Crystal	Symmetry	Method	Result
tetragonal Co2Ir2Ru	#139	MACE-MPA-0 (machine-learned potential)	cell volume V 131.5 Å³; number of atoms in the cell 10
GdScWO6	P321	PBE0	unit cell volume (Z = 3) 344.8 Å³
trigonal Ge11C	#156	r2SCAN+D3(BJ)	conventional cell volume (Z = 1) 251.4 Å³
cubic InAuAg2	#225	DFT (r2SCAN)	unit cell volume 295.1 Å³; number of atoms in the cell 16; volume per atom 18.44 Å³
tetragonal Ir2GdKS6	#123	PET-OMat-S (machine-learned potential)	cell volume V 203.7 Å³; number of formula units Z 1; volume per atom 20.37 Å³
orthorhombic AgZr2	#69	PET-OMAD-S (machine-learned potential)	unit-cell volume 246.6 Å³; number of formula units Z 4; volume per atom 20.55 Å³
cubic MgCl2 (anhydrous magnesium chloride)	#225	GAM	cell volume V (Z = 4) 262.6 Å³
monoclinic Sn3InAg4Sb4	#6	PET-OMat-S (machine-learned potential)	volume of the conventional unit cell (12 atoms) 296.3 Å³
rhombohedral LiAlS2 (lithium aluminum disulfide)	#160	hybrid DFT (HSE06)	unit cell volume (hexagonal axes, Z = 3) 205.4 Å³
perovskite potassium trifluoromagnesate	-	DFT-PBE	unit-cell volume 66.44 Å³; number of atoms in the cell 5; volume per atom 13.29 Å³
monoclinic Ni2IrZrSi4	#6	DFT-PBEsol	conventional cell volume 223.0 Å³; number of formula units Z 2
monoclinic ordered InTe0.5Se0.5	#8	r2SCAN+D3(BJ)	cell volume V (24 atoms) 791.0 Å³; volume per atom 32.96 Å³
cubic perovskite CaHfO3	Pm-3m	PET-MAD-S 1.6 (machine-learned potential)	cell volume V (5 atoms) 67.75 Å³
monoclinic Sc2Cu2S3Te	#5	r2SCAN+SOC	unit cell volume 316.9 Å³; number of formula units Z 2
tetragonal Cu4Zr6ScY	#107	MACE-MPA-0 (machine-learned potential)	conventional cell volume 484.1 Å³; number of formula units Z 2
hexagonal MoSSe	#186	DFT (LDA)	unit cell volume (6 atoms) 108.9 Å³
orthorhombic PdN2Se	#63	r2SCAN+rVV10	cell volume (Z = 4) 370.4 Å³
BiInS	C2/m	r2SCAN+rVV10	unit cell volume 358.8 Å³; number of atoms in the cell 12
Al3Rh2	P-3m1	DFT (r2SCAN)	cell volume V (Z = 1) 76.35 Å³
trigonal Zr2NbTaSe6Te2	#156	r2SCAN+rVV10	conventional cell volume 600.3 Å³; number of formula units Z 2; volume per atom 25.01 Å³
K2Mn3SnAs4	Cm	r2SCAN+rVV10	unit cell volume 491.6 Å³; number of atoms in the cell 20
monoclinic SnAu2HgTe3S	#8	r2SCAN+rVV10	cell volume (Z = 2) 477.9 Å³
L12 YPd3	Pm-3m	WC	cell volume (4 atoms) 67.17 Å³
triclinic GeAsP	#1	r2SCAN+rVV10	unit cell volume 133.9 Å³; number of formula units Z 2
monoclinic GaIn3Te3Se	#8	PET-OMAD-S (machine-learned potential)	unit cell volume 428.7 Å³; number of formula units Z 2
orthorhombic ordered Cs0.25K0.5Li0.25Sn	#63	DFT (r2SCAN)	unit-cell volume (32 atoms) 1258 Å³
trigonal Zn3SiSe	#156	MACE-MPA-0 (machine-learned potential)	volume of the unit cell 107.3 Å³; number of formula units Z 1; volume per atom 21.45 Å³
Zr2Fe3Ni	P1	DFT (r2SCAN)	unit-cell volume 351.8 Å³; number of atoms in the cell 24; volume per atom 14.66 Å³
Cd2Nb2O7	Fd-3m	DFT-PBE	cell volume V 1153 Å³; number of atoms in the cell 88
BiSb	P2/m	DFT-PBEsol	unit cell volume (12 atoms) 389.6 Å³; volume per atom 32.47 Å³
Ba3H2As4O14	C2/c	DFT (r2SCAN)	unit cell volume (Z = 4) 1389 Å³
rhombohedral PbZnSSe	#160	DFT-PBEsol	conventional cell volume (hexagonal axes, Z = 3) 263.1 Å³